{"compound": "cubic NaPt3O4", "space_group": "Pm-3n", "system": "p-type transport", "method": "r2SCAN+SOC", "remark": "The undoped crystal's own electrons and holes change the coefficient by 10 μV/K or more up to 10²¹ per cm³ at 300 K, up to 10²¹ at 600 K and up to 10²¹ at 900 K, and the second set's often at heavier doping and lower temperature too. Those values hang on the overlap, and on giving electrons and holes the same relaxation time. r2SCAN can close a real gap", "300 K Seebeck coefficient when doped to 1e+18 carriers per cubic centimeter [uV/K]": 4, "300 K Seebeck coefficient when doped to 1e+19 carriers per cubic centimeter [uV/K]": 4, "300 K Seebeck coefficient when doped to 1e+20 carriers per cubic centimeter [uV/K]": 3, "300 K Seebeck coefficient when doped to 1e+21 carriers per cubic centimeter [uV/K]": 1}
{"compound": "tetragonal Be2GeSiN4", "space_group": "I-4", "system": "p-type transport", "method": "r2SCAN+SOC", "300 K Seebeck coefficient when doped to 1e+18 carriers per cubic centimeter [uV/K]": 629, "300 K Seebeck coefficient when doped to 1e+19 carriers per cubic centimeter [uV/K]": 432, "300 K Seebeck coefficient when doped to 1e+20 carriers per cubic centimeter [uV/K]": 244, "300 K Seebeck coefficient when doped to 1e+21 carriers per cubic centimeter [uV/K]": 104}
{"compound": "orthorhombic Ga2GeO5", "space_group": "Cmcm", "system": "electrons in the conduction band", "method": "HSE06+SOC", "300 K Seebeck coefficient when doped to 1e+18 carriers per cubic centimeter [uV/K]": -334, "300 K Seebeck coefficient when doped to 1e+19 carriers per cubic centimeter [uV/K]": -152, "300 K Seebeck coefficient when doped to 1e+20 carriers per cubic centimeter [uV/K]": -41}
{"compound": "trigonal Zn2TeSe", "space_group": "P3m1", "system": "p-type transport", "method": "r2SCAN+SOC", "remark": "The undoped crystal's own electrons and holes change the coefficient by 10 μV/K or more up to 10¹⁸ per cm³ at 900 K, and the second set's often at heavier doping and lower temperature too. Those values hang on the gap, and on giving electrons and holes the same relaxation time. r2SCAN usually makes a gap too narrow. HSE06 gives these bands a gap of 1.21 eV", "300 K Seebeck coefficient when doped to 1e+18 carriers per cubic centimeter [uV/K]": 387, "300 K Seebeck coefficient when doped to 1e+19 carriers per cubic centimeter [uV/K]": 201, "300 K Seebeck coefficient when doped to 1e+20 carriers per cubic centimeter [uV/K]": 74, "300 K Seebeck coefficient when doped to 1e+21 carriers per cubic centimeter [uV/K]": 25}
{"compound": "orthorhombic strontium zirconate", "space_group": "Imma", "system": "p-type transport", "method": "r2SCAN+SOC", "300 K Seebeck coefficient when doped to 1e+18 carriers per cubic centimeter [uV/K]": 737, "300 K Seebeck coefficient when doped to 1e+19 carriers per cubic centimeter [uV/K]": 539, "300 K Seebeck coefficient when doped to 1e+20 carriers per cubic centimeter [uV/K]": 345, "300 K Seebeck coefficient when doped to 1e+21 carriers per cubic centimeter [uV/K]": 173}
{"compound": "triclinic stannous pyrophosphate", "system": "p-type transport", "method": "HSE06+SOC", "remark": "The holes are so heavy that they may hop rather than move in bands, which the calculation assumes", "300 K Seebeck coefficient when doped to 1e+18 carriers per cubic centimeter [uV/K]": 675, "300 K Seebeck coefficient when doped to 1e+19 carriers per cubic centimeter [uV/K]": 477, "300 K Seebeck coefficient when doped to 1e+20 carriers per cubic centimeter [uV/K]": 278, "300 K Seebeck coefficient when doped to 1e+21 carriers per cubic centimeter [uV/K]": 72}
{"compound": "orthorhombic HfPtGe", "space_group": "Pnma", "system": "electrons in the conduction band", "method": "r2SCAN+SOC", "remark": "The undoped crystal's own electrons and holes change the coefficient by 10 μV/K or more up to 10²⁰ per cm³ at 300 K, up to 10²⁰ at 600 K and up to 10²¹ at 900 K, and the second set's often at heavier doping and lower temperature too. Those values hang on the overlap, and on giving electrons and holes the same relaxation time. HSE06 gives these bands no gap", "300 K Seebeck coefficient when doped to 1e+18 carriers per cubic centimeter [uV/K]": -18, "300 K Seebeck coefficient when doped to 1e+19 carriers per cubic centimeter [uV/K]": -21, "300 K Seebeck coefficient when doped to 1e+20 carriers per cubic centimeter [uV/K]": -40, "300 K Seebeck coefficient when doped to 1e+21 carriers per cubic centimeter [uV/K]": -23}
{"compound": "tetragonal PtSnO4", "space_group": "I41md", "system": "electrons in the conduction band", "method": "HSE06+SOC", "300 K Seebeck coefficient when doped to 1e+18 carriers per cubic centimeter [uV/K]": -486, "300 K Seebeck coefficient when doped to 1e+19 carriers per cubic centimeter [uV/K]": -290, "300 K Seebeck coefficient when doped to 1e+20 carriers per cubic centimeter [uV/K]": -122, "300 K Seebeck coefficient when doped to 1e+21 carriers per cubic centimeter [uV/K]": -61}